gallium-doped silicon grown at 800 °C with a dopant concentration of 10^19.5 cm⁻³ / r2SCAN / log₁₀(p/cm⁻³): 19.50 / chemical potential excess over saturation: -0.161 eV